Simulation summary

IrRuMnTi in F-43m / r2SCAN+rVV10 / volume of the conventional unit cell (16 atoms) 225.6 Å³